DFT results

[r2SCAN] CoNi (P-6m2): formation enthalpy = 0.01 eV per atom
[HSE06 with spin–orbit coupling] In0.125Ga0.875As0.9375P0.0625/AlxGa1−xAs (x = 0.3125) heterostructure, (001) orientation, at the in-plane lattice constant of In0.875Al0.125P: conduction band offset (Al0.3125Ga0.6875As relative to In0.125Ga0.875As0.9375P0.0625) = 0.323 eV, valence band offset (In0.125Ga0.875As0.9375P0.0625 relative to Al0.3125Ga0.6875As) = 0.133 eV, calculated band gap of In0.125Ga0.875As0.9375P0.0625 = 0.796 eV, calculated band gap of Al0.3125Ga0.6875As = 1.252 eV
[r2SCAN+rVV10] Cs2KNp3S8 (R3m): m* of holes parallel to the (001) plane = 3.9 mₑ, c-axis hole effective mass = 4.7 mₑ
[r2SCAN] TaAl (Cmmm): magnitude of CQ(Al) = 9.39 MHz, Al NQR frequency ν_NQR (highest line) = 2.81 MHz